{"compound": "baddeleyite (zirconium oxide)", "system": "Fᵢ–Mg_Zr complex", "method": "HSE06 hybrid DFT", "remark": "Mg_Zr–F_i(-1) can rearrange into a lower defect; Mg_Zr–F_i can rearrange into a lower defect", "net magnetic moment of the defect with charge -1 [Bohr magnetons]": 0}
{"compound": "Hf2MnN", "space_group": "Cmcm", "method": "optB86b-vdW", "remark": "doubtful: it includes the strain energy of another functional's geometry", "formation energy from the elements [eV/atom]": -0.90}